Computed values

At the r2SCAN meta-GGA level, Ca$_2$BiH (P4/nmm) shows a vibrational entropy at 50 K of 17.2 J/(mol K), a vibrational entropy at 100 K of 48.0 J/(mol K), a vibrational entropy at 200 K of 92.4 J/(mol K), a vibrational entropy at 298 K of 122.8 J/(mol K), a vibrational entropy at 600 K of 183.6 J/(mol K) and a vibrational entropy at 1000 K of 232.4 J/(mol K).